First-principles data

- Pt2PbSi2 (P63/mmc): HSE06 hybrid DFT unit cell volume (10 atoms) 183.5 Å³
- orthorhombic trichromium dicarbide (Pnma, orthorhombic): DFT-LDA unit cell volume (Z = 4) 166.2 Å³